Simulation summary

compound  symmetry  system  functional  remark  result
La2MgPtO6  P21/c  vacant Mg site  r2SCAN with HSE06 band edges  further charges may be stable  E(1−/2−) - E_VBM 0.70 eV; E_CBM - E(1−/2−) 3.20 eV
K2AlInTe4  I-42m  -  BEEF-vdW  -  frequency of the lowest Γ-point optical mode (negative values denote imaginary frequencies) 53.50 cm-1
Ca2Fe3O8  P-1  -  hybrid DFT (HSE06)  -  calculated min. direct gap 2.34 eV
BaMg2Te3  P-3m1  -  DFT (r2SCAN)  -  mass density 4.98 g/cm3; energy above the convex hull of competing phases 123 meV/atom; cohesive energy (E_coh) 3.34 eV per atom
Fm-3m Co2MnGe (111) deposited on P63/mmc CaIn2P2 (0001)  -  -  r2SCAN+rVV10  this method failed a lab check: work of separation  work of separation 4.15 J m-2
Zn4In2Ga5  P-1  -  DFT (r2SCAN)  -  Zn 3d electron count per atom (filled states) 9.9; normalized first moment of the occupied Zn 3d projected density of states about E_F -7.75 eV; In 5s electron count per atom (filled states) 1.4; normalized first moment of the occupied In 5s projected density of states about E_F -4.76 eV; In 5p electron count per atom (filled states) 2.0; normalized first moment of the occupied In 5p projected density of states about E_F -3.62 eV
Y2CI2  P-3m1  -  r2SCAN+D3(BJ)  -  G_VRH 21.76 GPa; E_Hill 54.62 GPa; elastic stiffness coefficient c11 120.8 GPa; elastic stiffness coefficient c12 33.21 GPa; elastic stiffness coefficient c13 8.43 GPa
Pnma Sb2Se3(100) on Pm-3m KMnF3(110)  -  -  r2SCAN+rVV10  -  work of separation 0.39 J m-2; shortest interatomic distance across the interface 2.72 Å; interfacial dipole -0.25 eV
Nb6AlGa  Amm2  -  DFT (r2SCAN)  -  volume 17 Å3/atom
MnPtSi2  P21/m  -  DFT-PBEsol  -  mass density 9.63 g/cm3; DOS at the Fermi level 0.49 per eV per atom
Bi2MnTiO6(01-12) surface  R3  -  DFT (r2SCAN)  may be polar  surface energy γ 0.7 J m-2
CaPd5Ga7  Imm2  -  DFT (r2SCAN)  -  Re ε_r at 633 nm wavelength -8.7; absorptive part ε_2 of the complex permittivity for 633 nm light 18